Calculated properties

At the HSE06 level, a Ca2Zr7O16(0001) slab (space group No. 148) (terminated by 3 O, with 3 Zr beneath, from the bulk band edges) shows a surface ionization energy of 7.22 eV.
According to r2SCAN, Hf2Zr (space group No. 63) has a states at Fermi level with spin-orbit coupling of 0.65 per eV per atom and a cohesive energy with spin-orbit coupling of 5.87 eV/atom.
According to HSE06 + SOC, holes in the valence band of La2GaN3 (space group No. 15) has a Seebeck coefficient at 300 K (doping 1e+18 per cm³) of 544 μV/K, a Seebeck coefficient at 300 K (doping 1e+19 per cm³) of 350 μV/K, a Seebeck coefficient at 300 K (doping 1e+20 per cm³) of 181 μV/K and a Seebeck coefficient at 300 K (doping 1e+21 per cm³) of 75 μV/K.
At the r2SCAN level, Sr5Cr2N6 (space group No. 15) (at T = 300 K) shows a lattice thermal conductivity of 1.4 W/(m K), an isotopically pure lattice thermal conductivity of 1.4 W/(m K), a lattice thermal conductivity in 100 nm grains of 1.2 W/(m K), a lattice thermal diffusivity of 0.69 mm²/s, an isochoric heat capacity of 2.00 MJ/(m³ K) and a heat capacity weighted anharmonic linewidth percent of frequency of 2.6.